r2SCAN with spin–orbit coupling run on Zn2GeSiN4 in I-42m, electrons in the conduction band finished: Seebeck coefficient at 900 K (doping 1e+18 per cm³) = -470 μV/K, Seebeck coefficient at 900 K (doping 1e+19 per cm³) = -275 μV/K, Seebeck coefficient at 900 K (doping 1e+20 per cm³) = -110 μV/K
r²SCAN run on intermetallic IrPdCuSn in F-43m finished: energy of formation = -0.20 eV per atom